Simulation summary

compound, space group, case, functional, result
Pb3Sn3S2Se4, No. 164, "Sb incorporated on the Sn sublattice (site 1 of 2), 1 in every 12 substituted", MS0, theoretical widest gap near the Fermi level 0.212 eV; theoretical gap between filled and empty levels 0.000 eV
Li3Tl3PdO8, No. 166, -, r²SCAN, electron mass (in the ab plane) 0.47 m_e; electron mass (along c) 0.45 m_e